First-principles data

formula	symmetry	case	experiment	method	remark	result
Ag2Au4Zn9	P-3m1	-	-	r2SCAN	-	D(E_F) 0.18 per eV per atom
anatase-type SnO2	-	temperature: 300	SnO2 (rutile, P42/mnm): thermal conductivity = 55 W/(m K) (in the basal plane); SnO2 (tetragonal, P42/mnm): thermal conductivity = 51.4 W/(m K) (single crystal, along c, 298 K, laser flash)	Boltzmann equation in PET-MAD, on a structure that the potential relaxed and DFT didn't	-	fractional contribution of the wave-like channel to κ_ph at T = 300 K from the BTE using a machine-learning potential (MLP) 1.29 %; four-phonon scattering rate normalized to the total rate for heat-carrying phonons at 300 K (BTE with MLP force constants) 6.5 %; MFP below which phonons contribute 50% of κ_lat at 300 K (ML potential, BTE) 51.1 nm; κ_L along a at 300 K (MLIP, BTE) 24.93 W/m·K; lattice contribution to the thermal conductivity along b at 300 K (Boltzmann transport, ML interatomic potential) 24.93 W/m·K; c-axis κ_lat at 300 K from Boltzmann transport with a machine-learned force field 19.42 W/m·K
AlN/AlxGa1−xN (x = 0.5625) heterojunction (substrate: AlN(0001))	-	-	-	HSE06 + spin-orbit coupling	this method failed a lab check: barrier for holes	E_v(AlN) - E_v(Al0.5625Ga0.4375N) -0.355 eV
NbFe4Ag	F-43m, no. 216	-	-	r2SCAN	-	unscreened plasma frequency 3.52 eV; root-mean-square Fermi velocity 2.56 ×10⁵ m/s; λ × ρ_0 12.1 ×10⁻¹⁶ Ω m²; transport spin polarization 15 %
ordered W0.5Mo0.5	Fd-3m, no. 227	-	-	r2SCAN	-	formation energy 0.00 eV atom⁻¹
CdAlSbS	R3m, no. 160	temp. 300 K	-	r2SCAN+rVV10	-	κ_L along a in a single 100 nm grain 5.4 W/m·K; lattice thermal conductivity κ_L of an individual 100 nm crystallite along the b axis 5.4 W/m·K; intragranular κ_lat along the c axis (grain size 100 nm) 3.3 W/m·K
Mg2ZrSn	P4/mmm	-	-	r2SCAN+rVV10	the magnetic order is undecided	max. atomic moment 0.18 Bohr magnetons; magnetic polarization J 0.00 T; magnitude of the spin polarisation P at the Fermi energy 0.00 %; energy advantage of parallel spin alignment over the best alternative arrangement 0.0 meV per magnetic atom
SrAgGa2Sn	Imm2	119Sn Mössbauer spectrum	-	r2SCAN	-	chemical isomer shift of tin relative to SnO2 or CaSnO3 1.91 mm/s; Sn quadrupole splitting 0.51 mm/s; V_zz(Sn) -6.16 ×10²¹ V/m²; electric field gradient asymmetry η at the tin nucleus 0.07